PBEsol gives TiHfCN (space group #123) a lattice constant a of 3.109 Å, a lattice constant c of 4.447 Å, a density of 9.749 g/cm³ and a mean distance to the nearest neighbour of 2.198 Å.